crystal  space group  functional  remark  result  measured
Ac₂UO₆  Immm  DFT (r2SCAN)  -  calculated minimum direct band gap 1.98 eV; calculated fundamental gap including spin–orbit effects 1.75 eV  -
SrPdCl6  R-3m  hybrid DFT (HSE06)  -  calculated minimum direct band gap 1.77 eV; calculated fundamental gap including spin–orbit effects 1.75 eV  -
IrSbS  Pca2₁  hybrid DFT (HSE06)  -  calculated minimum direct band gap 2.34 eV; calculated fundamental gap including spin–orbit effects 1.80 eV; calculated minimum direct band gap with spin-orbit coupling 2.26 eV  -
BiCuO₂  R3̄m  hybrid DFT (HSE06)  -  calculated minimum direct band gap 2.94 eV; calculated fundamental gap including spin–orbit effects 1.25 eV; calculated minimum direct band gap with spin-orbit coupling 2.50 eV  -
SmMo₂SbO₉  C2/c  hybrid DFT (HSE06)  4f levels left out  calculated minimum direct band gap 4.30 eV; calculated fundamental gap including spin–orbit effects 4.25 eV; calculated minimum direct band gap with spin-orbit coupling 4.29 eV  -
Rb₃Tb₃ZrS₈  R3̄m  hybrid DFT (HSE06)  4f levels left out  calculated minimum direct band gap 2.72 eV  -
RuAsP  Pmn21  hybrid DFT (HSE06)  -  calculated minimum direct band gap 1.68 eV; calculated fundamental gap including spin–orbit effects 0.99 eV  RuAsP (phase not stated): optical gap 0.8 eV (298 K, approximate, sintered powder, diffuse reflectance)
C₂H₃Cl₃GaN  Pnma  hybrid DFT (HSE06)  -  calculated minimum direct band gap 6.52 eV; calculated fundamental gap including spin–orbit effects 6.51 eV  -
Cu₂FeScO₄  P3̄m1  hybrid DFT (HSE06)  -  calculated minimum direct band gap 2.03 eV  -
Lu₂(SO₄)₃  R3̄c  DFT (r2SCAN)  -  calculated minimum direct band gap 6.67 eV  -
MgGaMoO₄  Imma  hybrid DFT (HSE06)  -  calculated minimum direct band gap 2.93 eV  -
ScTa₃N₆  Ia3̄  r²SCANh  -  calculated minimum direct band gap 1.17 eV; calculated fundamental gap including spin–orbit effects 1.03 eV; crystallographic density D_x 9.57 g/cm³; formation energy with respect to competing phases 0 meV per atom  -
CaPdP₂O₇  Imma  DFT (r2SCAN)  -  calculated minimum direct band gap 0.78 eV  -
Mn₂Os₂O₇  I4₁22  hybrid DFT (HSE06)  -  calculated minimum direct band gap 1.45 eV  -
H-NdBO₃  -  hybrid DFT (HSE06)  4f levels left out  calculated minimum direct band gap 6.97 eV  -
Cs4Mg3F10  Cmce  hybrid DFT (HSE06)  -  calculated minimum direct band gap 8.57 eV; calculated fundamental gap including spin–orbit effects 8.53 eV  -